Calculated properties

Q: What does PBEsol give for SrZnAsF [P4/nmm, tetragonal] (remark: doubtful)?
A: The lowest optical phonon at the zone centre (negative if imaginary) is 74.52 cm⁻¹.

Task: estimate the r2SCAN result for Sr₂Cu₂CmRuO₉ [P3m1, trigonal].
Answer: site moments (Cm) 6.58 μB and site moments (Ru) -1.48 μB

Q: What does GW (G₀W₀@r2SCAN) give for Ca(AsF₆)₂ (calcium hexafluoroarsenate) [P4̄m2, tetragonal]?
A: The calculated least direct gap is 11.18 eV, the quasiparticle weight at valence top is 0.82, the quasiparticle weight at conduction bottom is 0.87, the calculated band gap with spin-orbit coupling is 11.14 eV and the calculated least direct gap with spin-orbit coupling is 11.17 eV.

Q: What does r2SCAN give for Cs2KAm2Si4O14 [Cmmm]?
A: The states at Fermi level with spin-orbit coupling is 0.00 per eV per atom.

Q: What does r2SCAN give for BaNiAl₄ [Pmma, orthorhombic]?
A: The states at the Fermi level is 0.30 per eV per atom.

Q: What does r2SCAN with spin–orbit coupling give for Ag2SnSeS2 [Cmc21] (remark: The undoped crystal's own electrons and holes change the coefficient by 10 μV/K or more up to 10¹⁹ per cm³ at 600 K and up to 10²⁰ at 900 K, and the second set's often at heavier doping and lower temperature too. Those values, of which some even have their sign reversed, hang on the gap, and on giving electrons and holes the same relaxation time. r2SCAN usually makes a gap too narrow. HSE06 gives these bands a gap of 1.04 eV)?
A: The undoped Seebeck coefficient (300 K) is -602 μV/K, the undoped Seebeck coefficient (600 K) is -284 μV/K and the undoped Seebeck coefficient (900 K) is -186 μV/K.

Q: What does r2SCAN give for PuGa₂ [P6/mmm, hexagonal]?
A: The unscreened plasma energy of free electrons is 4.33 eV, the least unscreened plasma energy over polarisations is 3.74 eV, the lowest plasmon is 14.10 eV, the sunlight absorbed by an opaque piece is 46 %, the daylight through a 10 nm film is 23 % and the width of hyperbolic range is 0.00 eV.

Task: estimate the r2SCAN result for NbF (niobium monofluoride) [P1, triclinic].
Answer: largest atomic moment 0.07 μB, magnetisation 0.01 T, size of the spin polarisation at Fermi level 19 % and lead of parallel spins over the best other order 10 meV per magnetic atom

Task: estimate the r2SCAN result for the (0 0 1) surface plane of B₄C (tetraboron carbide) [P1, triclinic] (top layer 2 B, then 2 B, C, C, 2 B, 2 B, B₃C, 2 B, 2 B, C, C and 2 B and, on the other side, top layer B₃C, then 2 B, 2 B, C, C and B).
Answer: mean surface energy 3.15 J/m² and mean tensile surface stress averaged over directions 0.1 N/m

Task: estimate the r2SCAN+U result for TlNi3O6 [C2/m].
Answer: electrons per atom (filled shells, Tl 6s) 0.9, band centre from the valence band top (filled shells, Tl 6s) -5.66 eV, electrons per atom (filled shells, Tl 6p) 0.6, band centre from the valence band top (filled shells, Tl 6p) -4.14 eV, electrons per atom (filled shells, Ni 3d) 8.1 and band centre from the valence band top (filled shells, Ni 3d) -3.68 eV

Q: What does N12 give for PdPbF₆ [R3̄, rhombohedral]?
A: The mean electronic relative permittivity is 3.694 and the long-wavelength refractive index (mean over directions) is 1.922.

Q: What does HSE06+BSE give for BN (boron nitride) [P6̄m2, hexagonal]?
A: The binding energy of the lowest direct exciton is 0.654 eV, the energy of the lowest bright exciton is 5.117 eV and the refractive index at 589 nm with excitons is 2.185.
Experiment gives BN (hexagonal, P63/mmc) an exciton binding energy of 130 meV. Experiment gives BN (phase not stated) a refractive index of 2.1.

Task: estimate the r2SCAN+U result for RbNaNpF₆ [P3̄1c, trigonal].
Answer: energy above hull 60 meV/atom and density 4.15 g/cm³

Q: What does r2SCAN+rVV10 give for paraelectric SbSI [Pnma]?
A: The largest Pockels coefficient is 0.00 pm/V, the largest n3r is 0.00 pm/V and the largest n3r over the permittivity along the field is 0.00 pm/V.

Task: estimate the r2SCAN+rVV10 result for wurtzite AlSb [P63mc].
Answer: net magnetic moment 0.0 μB/atom

Q: What does r2SCAN give for the CuZn₂AlSe₄(1 0 2) surface [I4̄2m, tetragonal]?
A: The surface energy is 0.5 J/m2.

Task: estimate the r2SCAN result for HfMnAu₄ [P4/mmm, tetragonal].
Answer: reflectance (450 nm) 47 %, reflectance (550 nm) 47 %, reflectance (633 nm) 47 % and reflectance (650 nm) 47 %

Q: What does PBEsol+DMFT give for CoPd₅ [R32, rhombohedral] (-3% biaxial strain in the (0001) plane)?
A: The largest lasting moment of a d shell in the paramagnet is 1.879 μB, the largest instantaneous moment of a d shell is 2.018 μB and the mass enhancement of the quasiparticles is 2.350.

Q: What does r2SCAN+U give for TlMgNpBr₆ [P3̄1c, trigonal]?
A: The field gradient Vzz (Br) is -11.0 ×10²¹ V/m², the field gradient's asymmetry (Br) is 0.29, the quadrupole coupling size (Br) is 81.8 MHz and the highest NQR line (Br) is 41.5 MHz.

Q: What does r2SCAN give for Sc₆Rh₅Al₇ [P6₃/mcm, hexagonal]?
A: The formation energy is -1.0 eV/atom.

Q: What does HSE06 give for MoIr [P4/mmm] (on the lattice of VIr)?
A: The lowest optical phonon at the zone centre (negative if imaginary) is 175.7 cm⁻¹.

Task: estimate the HSE06 result for Sm4Si2O7S3 [I41/amd] (remark: 4f levels left out).
Answer: calculated least direct gap 3.60 eV

Task: estimate the r2SCAN result for Ba₂CuIO₆ [I4/mmm, tetragonal].
Answer: electrons per atom (filled shells, Ba 5p) 5.9, band centre from the Fermi level (filled shells, Ba 5p) -12.09 eV, electrons per atom (filled shells, Cu 3d) 9.6, band centre from the Fermi level (filled shells, Cu 3d) -1.20 eV, electrons per atom (filled shells, I 5p) 1.6 and band centre from the Fermi level (filled shells, I 5p) -7.78 eV

Task: estimate the HSE06 result for Ag₃SbI₂F₆ [C2/m, monoclinic].
Answer: calculated least direct gap 2.86 eV, calculated band gap with spin-orbit coupling 2.81 eV and calculated least direct gap with spin-orbit coupling 2.83 eV